Calculated properties

Formula  Space group  System  Functional  Remark  Result
K2CaCdBi2  P-4m2  -  DFT (LDA)  -  V/N 33.5 Å^3/atom
NiPd3Sb8  R-3  -  DFT (r2SCAN)  -  interband imaginary permittivity ε″ at 3 eV 19; interband imaginary permittivity ε″ at 5 eV 5.6
TmCuSn  P6_3/mmc  -  DFT (r2SCAN)  -  DOS at E_F with SOC 0.29 per eV per atom
ScPdCu4  F-43m  -  DFT (r2SCAN)  -  mean atoms-in-molecules (AIM) basin volume for Sc 10.4 Å³; mean atoms-in-molecules (AIM) basin volume for Pd 18.9 Å³; mean atoms-in-molecules (AIM) basin volume for Cu 12.8 Å³
NaSn(CO3)(PO4)  P2_1/m  -  DFT (r2SCAN)  -  electric field gradient V_zz at Na 1.42 ×10²¹ V/m²; Na quadrupolar asymmetry parameter η_Q 0.87; absolute value of the nuclear quadrupole coupling constant of sodium 3.56 MHz; highest-frequency Na NQR line 2.00 MHz; electric field gradient V_zz at Sn -7.21 ×10²¹ V/m²; Sn quadrupolar asymmetry parameter η_Q 0.30
Mg3Cu5  Cmmm  -  DFT (r2SCAN)  -  energy width ΔE of the hyperbolic window 0.00 eV; mean interband ε″ (800–2500 nm) 15
LuVO3 perovskite  -  -  PBEsol+U  -  ω_LO,max 669 1/cm
Sc4SbTe3  P6_3/mmc  -  r²SCAN, harmonic  -  lowest zone-centre optical mode frequency calculated with r2SCAN (negative if imaginary) 40 1/cm; maximum Γ-point phonon frequency ω_max (r²SCAN, no non-analytic term correction) 222 1/cm; minimum r2SCAN phonon frequency at cell-doubling zone-boundary points (negative if imaginary) 20 1/cm; most negative vibrational frequency with the r2SCAN meta-GGA (0 if all frequencies are real) 0 1/cm; r²SCAN maximum phonon frequency ω_max 222 1/cm; average phonon frequency ⟨ω⟩ calculated with r2SCAN 146 1/cm
Al2TeS4  C2/m  -  HSE06+D3  -  electron effective mass 0.42 m₀
Ti4SbN2S  P-6m2  -  DFT (r2SCAN)  -  interband imaginary permittivity ε″ at 3 eV 8.8; interband imaginary permittivity ε″ at 5 eV 9.8
Mg2AlF7  C2/m  -  DFT (r2SCAN)  -  compression modulus 59 GPa
AuCu2Zn  I-4m2  -  DFT (r2SCAN)  -  electrical resistivity at 300 K 4.2 μΩ-cm
Ir2Si contact to Si(110), with interfacial Pd  -  -  DFT (r2SCAN)  -  areal energy density of the interface -0.41 J m-2
IrPdCuGa  F-43m  -  DFT (r2SCAN)  -  formation energy from the elements -0.33 eV per atom
CoAg8  I4/mmm  -  BEEF-vdW  -  V/N 17.9 Å^3/atom
Zr2CoPd  C2/m  -  DFT (r2SCAN)  -  NN Zr–Co separation 2.62 Å; NN Zr–Pd separation 2.81 Å
MnH3C7O3  P-1  -  r²SCAN+rVV10  -  effective mass of holes at 3° to the a-axis 14 m₀
ScTiNi2Sn2  R3m  -  DFT (r2SCAN)  -  NN Ni–Sn separation 2.51 Å; NN Ti–Ni separation 2.56 Å; NN Sc–Ni separation 2.64 Å
MoIr3  P6_3/mmc  +1.5% uniaxial deformation along [1-100]  hybrid DFT (HSE06)  -  theoretical band gap 0.00 eV
Ti8NiCu3  P4/mmm  -  HISS  -  theoretical band gap 0.00 eV
Sr6SiGeO2  Imm2  at a pressure of 2 GPa  DFT (r2SCAN)  -  V/N 24.7 Å^3/atom
Zr2NiRuBi2  I-42d  hole transport  r²SCAN+SOC  The undoped crystal's own electrons and holes change the coefficient by 10 μV/K or more up to 10¹⁸ per cm³ at 600 K and up to 10¹⁹ at 900 K, and the second set's often at heavier doping and lower temperature too. Those values, of which some even have their sign reversed, hang on the gap, and on giving electrons and holes the same relaxation time. HSE06 gives these bands a gap of 0.67 eV  thermoelectric power (TEP) at 600 K with doping of 1e+18 per cubic centimetre 397 μV/K; thermoelectric power (TEP) at 600 K with doping of 1e+19 per cubic centimetre 434 μV/K; thermoelectric power (TEP) at 600 K with doping of 1e+20 per cubic centimetre 264 μV/K; thermoelectric power (TEP) at 600 K with doping of 1e+21 per cubic centimetre 146 μV/K
Rb3Au2Br  I4/mmm  -  G0W0 from r²SCAN  -  theoretical difference between the direct and fundamental G0W0 band gaps without excitonic effects 0.08 eV
BaSrYNbO6  P-1  electrons  r²SCAN+SOC  -  peak thermoelectric power factor per relaxation time at 300 K 21 ×10¹⁰ W/(m K² s); peak thermoelectric power factor per relaxation time at 600 K 54 ×10¹⁰ W/(m K² s); peak thermoelectric power factor per relaxation time at 900 K 80 ×10¹⁰ W/(m K² s)
FeNi7  Fm-3m  -  LAK  -  density of states N(E) averaged over approximately E_F ± 0.2 eV 0.699 states/eV per atom; spin polarization ratio near the Fermi energy -67.23 %; maximum spin magnetic moment on a single atom 3.165 Bohr magnetons
Hf4SnAsN2  P-6m2  -  DFT (r2SCAN)  metallic, and in good metals electrons carry most of the heat  electronic thermal conductivity from the Wiedemann–Franz law at 300 K 34 W/(m K); B/G ratio 1.81; speed of longitudinal sound waves 4.96 km s⁻¹; transverse sound velocity 2.80 km s⁻¹; average speed of sound 3.11 km s⁻¹; Debye temperature 368 K; minimum lattice thermal conductivity κ_min 0.93 W/(m K)
Sr3Fe2(SeO3)6  R-3c  -  r²SCAN+U shifted to the HSE06 gap  -  n_o(589 nm) 1.96; index of refraction along c at a wavelength of 589 nm 1.83
La2Se3  P2_1/m  for T = 300 K  r²SCAN+rVV10  -  phonon thermal conductivity along the a axis 2.1 W/(m K); LTC along the b-axis 3.0 W/(m K); phonon thermal conductivity parallel to c 1.8 W/(m K)
Ba2InReO6  Fm-3m  -  hybrid DFT (HSE06)  -  theoretical band gap 0.98 eV
Y2Ta2C3  C2/m  -  DFT (r2SCAN)  -  V/N 15.6 Å^3/atom
HfZr3O8  P-1  -  DFT (r2SCAN)  -  hole Fröhlich mass 2.8 m₀; electron Fröhlich mass 2.1 m₀
Pd6Pt2Sn  C2/m  -  DFT (r2SCAN)  -  mean interband ε″ (800–2500 nm) 51